r²SCAN gives Ba2Pt(OH)2S2 (C2/m) a magnetic moment of 0.00 μB per formula unit.
BEEF-vdW predicts that LiP2S6V (P2/c) (remark: not the ground state) has a total magnetization per formula unit of 2.0 μ_B.
r2SCAN+U predicts that post-perovskite Fe2O3 (Cmcm) has a magnetic moment per formula unit of 0.00 μB.
r²SCAN predicts that NaInO2 (I41/amd) has a magnetic moment of 0.00 μB per formula unit.
r2SCAN+U gives Cr2MnO8Sb (Imm2) a total spin moment per formula unit of 0.00 μB.
r2SCAN+SOC gives MnOZr3 (Pm-3m) (remark: another spin order may be lower) a M_tot of 2.81 μB per formula unit.
r²SCAN predicts that Ba2MoSnAs4 (Pnma) has a net magnetic moment of 0.00 μB/formula unit.
r2SCAN+rVV10 predicts that Cl3HfNe (P63/mmc) has a magnetic moment per formula unit of 0.00 μB.